rock-salt CdS, N at an interstitial site (N_i) by r²SCAN => volume change on inserting one N atom 11.9 Å3, change in total magnetic moment of the cell on adding one N atom 1 Bohr magnetons